{"compound": "CaFrBO3", "space_group": "P213", "system": "at 300 kelvin", "method": "r²SCAN", "lattice thermal conductivity of a polycrystal with 100 nm grains [W/m·K]": 1.0, "isochoric volumetric heat capacity [MJ/(m³ K)]": 1.61}
{"compound": "Mg4B2S6O25", "space_group": "P-3", "system": "at 600 K", "method": "r²SCAN", "lattice thermal conductivity of a polycrystal with 100 nm grains [W/m·K]": 1.9, "isochoric volumetric heat capacity [MJ/(m³ K)]": 3.05}